NdYBr5 [P21/m]; r2SCAN+rVV10 (remark: 4f levels left out); calculated E_gap: 0.6 eV
molybdenum disulfide [P63/mmc]; HSE06+D3; calculated E_gap: 1.2 eV
NiAs-type magnesium selenide; HSE06 hybrid DFT; calculated E_gap: 3.4 eV [measured: MgSe (zinc blende, F-43m): band gap 4.05 eV (300 K)]
Tl2BeSnF6 [P1]; HSE06 hybrid DFT; calculated E_gap: 4.1 eV
RbLiCdO2 [C2/m]; HSE06 hybrid DFT; calculated E_gap: 2.6 eV
Cu3TcCl8 [C2]; HSE06 hybrid DFT; calculated E_gap: 0.0 eV
Y6RuS4 [Cmcm]; HSE06 hybrid DFT; calculated E_gap: 0.0 eV
Mo2AuSe4 [Fd-3m], cell parameters taken from Cr2AuSe4; HSE06 hybrid DFT; calculated E_gap: 0.0 eV
Li2SrO2 [Pnma]; HSE06 hybrid DFT; calculated E_gap: 5.8 eV
CrTa4NbB6 [P2/m]; optB88-vdW; calculated E_gap: 0.0 eV
Bi2SnS4 [R-3m]; HSE06 hybrid DFT; calculated E_gap: 1.0 eV [measured: Bi2SnS4 (hexagonal): band gap 0.54 eV]
alpha-cadmium indium selenide; r2SCAN+rVV10; calculated E_gap: 1.4 eV [measured: band gap 1.55 eV (α, indirect, photoconductivity)]
RbLuO2 [P63/mmc]; HSE06 hybrid DFT; calculated E_gap: 5.3 eV
Zn5HgSSe5 [R3], cell parameters taken from Cd5HgSSe5; HSE06 hybrid DFT; calculated E_gap: 1.2 eV
Li3ClI2 [Imm2]; r2SCAN meta-GGA; calculated E_gap: 4.8 eV
aluminum arsenide [Pa-3]; PBE0; calculated E_gap: 1.7 eV [measured: AlAs (F-43m): band gap 2.2 eV (298 K)]